Computed values

DFT (r2SCAN) predicts that NiSi (Pmmn) has a unit cell volume (Z = 2) of 45.33 Å³ and a volume per atom of 11.33 Å³. r²SCAN+U gives Fe2UO6 (P-31m) a unit cell volume of 103.8 Å³, a number of atoms in the cell of 9 and a volume per atom of 11.53 Å³. vdW-DF2 predicts that MnIr<sub>2</sub>Ge (Fm-3m, no. 225) has a unit cell volume (16 atoms) of 250.2 Å³. DFT (r2SCAN) predicts that HfTi<sub>3</sub>O<sub>8</sub> (Pmmm, no. 47) has a unit cell volume of 131.5 Å³, a number of formula units Z of 1 and a volume per atom of 10.96 Å³. DFT (r2SCAN) gives CuFeO(AsO<sub>4</sub>) (Pnma, no. 62) a unit cell volume of 377.3 Å³, a number of formula units Z of 4 and a volume per atom of 11.79 Å³. hybrid DFT (HSE06) predicts that Cu3ZnInSnO6 (P-6c2) has a unit cell volume of 309.6 Å³, a number of formula units Z of 2 and a volume per atom of 12.90 Å³. DFT (PBE) predicts that Hf<sub>3</sub>TaC<sub>4</sub> (P4/mmm, no. 123) has a unit cell volume of 97.33 Å³, a number of formula units Z of 1 and a volume per atom of 12.17 Å³. DFT (r2SCAN) gives ordered SrPd<sub>2</sub>Ge<sub>1.5</sub>Si<sub>0.5</sub> (P-4m2, no. 115) a unit cell volume of 194.8 Å³ and a number of atoms in the cell of 10. hybrid DFT (HSE06) gives ZnSnGePAs (P1, no. 1) a unit cell volume (Z = 1) of 110.1 Å³ and a volume per atom of 22.01 Å³. r²SCAN-L gives MgHg5S3Se3 (P3m1) a unit cell volume of 333.4 Å³, a number of formula units Z of 1 and a volume per atom of 27.78 Å³. PET-MAD-S 1.6+D3(BJ) (machine-learned potential) predicts that C<sub>4</sub>H<sub>8</sub>N<sub>2</sub>O<sub>2</sub>Se (P-1, no. 2) has a unit cell volume (Z = 2) of 329.2 Å³. DFT (r2SCAN) predicts that ReNCl (P4/nmm, no. 129) (remark: doubtful) has a unit cell volume of 95.12 Å³ and a number of formula units Z of 2. DFT (r2SCAN) gives MnFeIn<sub>2</sub> (P4/mmm, no. 123) a unit cell volume (Z = 1) of 69.68 Å³. SevenNet-0 (machine-learned potential) predicts that ScPb<sub>2</sub>NbO<sub>6</sub> (Amm2, no. 38) has a unit cell volume (Z = 2) of 290.3 Å³. r²SCAN+rVV10 predicts that Li<sub>3</sub>TiS<sub>3</sub>Br (Pmm2, no. 25) has a unit cell volume of 137.6 Å³ and a number of formula units Z of 1. PBEsol+D3 gives Li6S2HI (C2) a unit cell volume (Z = 2) of 344.2 Å³. DFT (r2SCAN) predicts that CuGa<sub>2</sub>VN<sub>4</sub> (Pm, no. 6) has a unit cell volume (Z = 10) of 955.2 Å³. PET-MAD-S 1.6 (machine-learned potential) predicts that Mg6Cu2AuBi3 (Immm) has a unit cell volume of 530.9 Å³, a number of atoms in the cell of 24 and a volume per atom of 22.12 Å³. PET-OMat-S (machine-learned potential) predicts that Pb<sub>4</sub>Hg<sub>2</sub>S<sub>5</sub>Se (P3m1, no. 156) has a unit cell volume of 401.5 Å³ and a number of formula units Z of 1. DFT (PBEsol) gives ordered PbTe<sub>0.5</sub>Se<sub>0.5</sub> (Pmma, no. 51) a unit cell volume (8 atoms) of 251.5 Å³. DFT (r2SCAN) gives CaMg<sub>2</sub>S<sub>3</sub> (P-3m1, no. 164) a unit cell volume (Z = 1) of 116.1 Å³. DFT (r2SCAN) predicts that Ru<sub>2</sub>Ir<sub>3</sub>B<sub>3</sub> (P-6m2, no. 187) has a unit cell volume (Z = 1) of 90.24 Å³. PET-MAD-S 1.6 (machine-learned potential) gives LaLuNSeF (C2/m) a unit cell volume (Z = 4) of 409.6 Å³. DFT (r2SCAN) gives Ti<sub>8</sub>Co<sub>6</sub>PdPt (P2/m, no. 10) a unit cell volume of 224.4 Å³ and a number of atoms in the cell of 16. r²SCAN+rVV10 predicts that LiAg<sub>2</sub>PS<sub>4</sub> (I222, no. 23) has a unit cell volume (Z = 2) of 314.2 Å³. DFT (r2SCAN) gives KZn2Sb2 (I4/mmm) a unit cell volume (Z = 2) of 277.3 Å³. optB88-vdW gives ordered AlSe<sub>0.75</sub>S<sub>0.25</sub> (P3m1, no. 156) a unit cell volume (8 atoms) of 200.4 Å³ and a volume per atom of 25.04 Å³. DFT-LDA predicts that ScPtNiGa (P-6m2, no. 187) has a unit cell volume of 120.6 Å³ and a number of atoms in the cell of 8. hybrid DFT (HSE06) gives Sm<sub>2</sub>ZnGa (P4/mmm, no. 123) a unit cell volume (Z = 1) of 98.28 Å³ and a volume per atom of 24.57 Å³. DFT (r2SCAN) gives HoPdSn (Pnma, no. 62) a unit cell volume of 260.3 Å³ and a number of formula units Z of 4. DFT (PBE) gives ZnSnN2 (P-6m2) a unit cell volume of 53.04 Å³ and a number of atoms in the cell of 4. r²SCAN+rVV10 gives La<sub>2</sub>Th (Immm, no. 71) a unit cell volume of 202.4 Å³ and a number of formula units Z of 2.